Within r2SCAN+rVV10, tetragonal BaCr2Sb2 (space group I4/mmm, #139) is found to have a unit-cell volume (10 atoms) of 265.6 Å³.
tetragonal RbMgAgTe2 (space group I-4m2, #119) was studied in r²SCAN, where its unit cell volume equals 323.0 Å³ and its number of atoms in the cell equals 10.
monoclinic Na2In2GeS6 (space group Cc, #9) was studied in PBEsol, where its unit-cell volume (44 atoms) equals 1112 Å³.
LaPt5 (space group P6/mmm) was studied in CHGNet 0.3.0 (machine-learned potential), where its unit cell volume (6 atoms) equals 115.0 Å³.
monoclinic Cd6S4TeSe (space group Cm, #8) was studied in PET-OMAD-S (machine-learned potential), where its unit cell volume equals 640.2 Å³ and its number of atoms in the cell equals 24.
monoclinic K2CdSnS3Se (space group Cm, #8) was studied in r²SCAN, where its unit cell volume equals 463.9 Å³ and its number of atoms in the cell equals 16.
4H-Cu (space group P63/mmc) was studied in r²SCAN, where its unit-cell volume equals 45.80 Å³, its number of atoms in the cell equals 4 and its volume per atom equals 11.45 Å³.
Ba2Lu2ZrO7 (space group C2/m) was studied in HSE06, where its conventional cell volume (Z = 2) equals 359.5 Å³.
Within r2SCAN+U, Mg3RuW4O16 (space group P2/c) is found to have a unit-cell volume (48 atoms) of 525.6 Å³ and a volume per atom of 10.95 Å³.
Within PBE+D3(BJ), trigonal V2Pt3SSe9 (space group P3m1, #156) is found to have a unit cell volume (15 atoms) of 297.1 Å³ and a volume per atom of 19.81 Å³.
tetragonal Ti2GeO6 (space group I41/amd, #141) was studied in r²SCAN, where its unit-cell volume equals 400.7 Å³ and its number of formula units Z equals 4.
Within MACE-MPA-0 (machine-learned potential), CaSiN2 (space group P4/nmm) is found to have a cell volume (8 atoms) of 94.54 Å³.
Within TM, triclinic Ag2GaBSSe3 (space group P1, #1) (remark: doubtful: the cell isn't fully relaxed) is found to have a cell volume (8 atoms) of 162.1 Å³.
Within PBEsol, tetragonal Ca2La4Sn2AsN (space group I4/mmm, #139) is found to have a conventional cell volume of 577.7 Å³ and a number of formula units Z of 2.
triclinic TaHfC (space group P-1, #2) was studied in HSE06, where its unit-cell volume equals 89.61 Å³ and its number of formula units Z equals 2.
orthorhombic SrPtS3 (space group Pnma, #62) was studied in r²SCAN, where its unit-cell volume equals 414.0 Å³ and its number of formula units Z equals 4.
Within r2SCAN+SOC, tetragonal Rh3Pt (space group I4/mmm, #139) is found to have a volume of the unit cell of 112.8 Å³ and a number of formula units Z of 2.
Within PBEsol, monoclinic ScYO3 (space group Cm, #8) is found to have a cell volume of 265.8 Å³ and a number of atoms in the cell of 20.
orthorhombic In3P2As (space group Pmn21, #31) was studied in r²SCAN, where its cell volume V equals 319.6 Å³ and its number of formula units Z equals 2.
Within r2SCAN+U, monoclinic CuMn2O5 (space group C2/c, #15) is found to have a volume of the unit cell of 309.1 Å³ and a number of atoms in the cell of 32.
LaBi5 (space group Cmmm) was studied in r2SCAN+rVV10, where its unit cell volume equals 374.4 Å³, its number of formula units Z equals 2 and its volume per atom equals 31.20 Å³.
BaCaSb (space group I4/mmm) was studied in PBEsol, where its unit cell volume equals 433.6 Å³ and its number of formula units Z equals 4.
Within HISS, tetragonal Mn4GaC (space group I422, #97) (remark: not the ground state; doubtful) is found to have a unit cell volume of 121.2 Å³ and a number of atoms in the cell of 12.
Within r2SCAN+rVV10, SnGeO3 (space group R-3) is found to have a conventional cell volume (hexagonal axes, 30 atoms) of 438.0 Å³ and a volume per atom of 14.60 Å³.
Within r²SCAN, cubic Sc4RuGa12 (space group Im-3m, #229) is found to have a volume of the unit cell of 576.0 Å³, a number of atoms in the cell of 34 and a volume per atom of 16.94 Å³.
orthorhombic PdSn4 (space group Ccce, #68) was studied in PBEsol, where its conventional cell volume equals 471.5 Å³ and its number of formula units Z equals 4.
Within PBEsol, triclinic SrCl4 (space group P-1, #2) is found to have a unit-cell volume of 288.0 Å³ and a number of atoms in the cell of 10.
Within PET-OMat-S (machine-learned potential), cubic AlGa3 (space group Pm-3m, #221) is found to have a unit cell volume of 72.96 Å³ and a number of formula units Z of 1.
Within r²SCAN, rhombohedral cadmium zirconate (space group R-3c, #167) is found to have a cell volume (hexagonal axes, Z = 6) of 390.6 Å³.
Within r²SCAN, ScMn2Al4 (space group I4/mmm) (remark: doubtful) is found to have a unit-cell volume (Z = 2) of 218.2 Å³.
Within HSE06, tetragonal BaMgGe (space group P4/nmm, #129) is found to have a unit-cell volume of 173.4 Å³ and a number of atoms in the cell of 6.
tetragonal CaSc2Au3 (space group P4/mmm, #123) was studied in r²SCAN, where its conventional cell volume equals 124.0 Å³, its number of formula units Z equals 1 and its volume per atom equals 20.67 Å³.